| Compound | Symmetry | System | Functional | Result |
|---|---|---|---|---|
| trigonal ZrSnPt3Se10 | P3m1, trigonal | pressurized to 1.5 GPa | rVV10 | softest optical mode frequency at q = 0 (negative if unstable) 19.76 1/cm |
| tetragonal ordered Mg0.25Hg0.75S | I-42m, tetragonal | - | MACE-MPA-0 (machine-learned potential) | softest optical mode frequency at q = 0 (negative if unstable) 29.81 1/cm |
| tetragonal V2CoNiSi2 | P-4m2, tetragonal | - | MACE-MPA-0 (machine-learned potential) | softest optical mode frequency at q = 0 (negative if unstable) 162.1 1/cm |
| trigonal In2B4P3Sb3 | P3m1, trigonal | - | DFT (PBEsol) | softest optical mode frequency at q = 0 (negative if unstable) 37.81 1/cm |
| Pb6S5 | C2/m | +2% biaxial strain in the (001) plane | DFT (PBEsol) | softest optical mode frequency at q = 0 (negative if unstable) 26.07 1/cm |
| tetragonal ZrNbRe2 | P4/mmm, tetragonal | sheared by +3.38% between the [100] and [001] axes | PET-OMAD-S (machine-learned potential) | softest optical mode frequency at q = 0 (negative if unstable) 121.7 1/cm |
| rhombohedral Sn2GaO | R3m, rhombohedral | - | r2SCAN meta-GGA | softest optical mode frequency at q = 0 (negative if unstable) 28.90 1/cm |
| C15 NbCr2 | Fd-3m | - | HSEsol | softest optical mode frequency at q = 0 (negative if unstable) 206.3 1/cm |
| orthorhombic AuNCO | Cmcm, orthorhombic | - | HSE06+D3(BJ) | softest optical mode frequency at q = 0 (negative if unstable) 34.66 1/cm |
| Tl3SeCl | C2/m | - | rVV10 | softest optical mode frequency at q = 0 (negative if unstable) 18.50 1/cm |
| Pb3CdSnTe5 | R3m | - | r2SCAN meta-GGA | softest optical mode frequency at q = 0 (negative if unstable) 19.54 1/cm |
| orthorhombic YLaSi2 | Amm2, orthorhombic | - | DFT (PBEsol) | softest optical mode frequency at q = 0 (negative if unstable) 131.8 1/cm; electron-phonon interaction constant lambda 0.324; 300 K electron mean free path 5.057 nm |
| monoclinic YBS3 | C2/m, monoclinic | - | PET-OMAD-S (machine-learned potential) | softest optical mode frequency at q = 0 (negative if unstable) 108.0 1/cm |
| orthorhombic Y4AsBiSb2 | Cmmm, orthorhombic | (001) in-plane biaxial strain of -1.2% | r2SCAN meta-GGA | softest optical mode frequency at q = 0 (negative if unstable) 66.89 1/cm |
| tetragonal MgAg2SnSe4 | I-4, tetragonal | - | PET-MAD-S 1.6 (machine-learned potential) | softest optical mode frequency at q = 0 (negative if unstable) 20.08 1/cm; κl,avg (300 K) 0.526 W/m-K; in-plane (⊥ c) lattice thermal conductivity at 300 K 0.535 W/m-K; c-axis lattice thermal conductivity at 300 K 0.509 W/m-K; mean phonon thermal conductivity κph at 300 K, excluding phonon-isotope scattering 0.529 W/m-K |
| hexagonal Hf2Co3Ge | P63/mmc, hexagonal | - | DFT (PBEsol) | softest optical mode frequency at q = 0 (negative if unstable) 54.26 1/cm |
| NiAs-type scandium monotelluride | P63/mmc, hexagonal | ε = +2% along [1-100], all other strain components zero | DFT (PBEsol) | softest optical mode frequency at q = 0 (negative if unstable) 116.7 1/cm |
| hexagonal Hf4AuC2S | P-6m2, hexagonal | - | DFT (PBEsol) | softest optical mode frequency at q = 0 (negative if unstable) 54.33 1/cm; phonon resistivity ρph perpendicular to c at T = 300 K 40.97 μΩ·cm; c-axis ρe-ph at 300 K 116.1 μΩ·cm; electron-phonon interaction constant lambda 0.775; 300 K electron mean free path 3.456 nm |
| trigonal MgIr2Sn2 | P-3m1, trigonal | (11-20) in-plane biaxial strain of -0.75% | DFT (PBEsol) | softest optical mode frequency at q = 0 (negative if unstable) 74.99 1/cm |
| tetragonal BaAgGa3 | I-4m2, tetragonal | lattice parameters set to BaMgGa3 values | HSE06 hybrid DFT | softest optical mode frequency at q = 0 (negative if unstable) 57.11 1/cm |
| trigonal lithium hexafluorotitanate | P-31m, trigonal | - | SevenNet-0 (machine-learned potential) | softest optical mode frequency at q = 0 (negative if unstable) 151.3 1/cm |
| Rh2Al3 | P-3m1 | on the lattice of Pt2Al3 | r2SCAN meta-GGA | softest optical mode frequency at q = 0 (negative if unstable) 159.5 1/cm |
| CsAgTe | P4/nmm | - | PET-OMAD-S (machine-learned potential) | softest optical mode frequency at q = 0 (negative if unstable) 15.94 1/cm |
| tetragonal RbNa4CuO2Se | P4/mmm, tetragonal | lattice parameters set to KNa4CuO2Se values | r2SCAN meta-GGA | softest optical mode frequency at q = 0 (negative if unstable) 61.78 1/cm; average high-frequency dielectric constant 3.409; static refractive index n(0) averaged over directions 1.846 |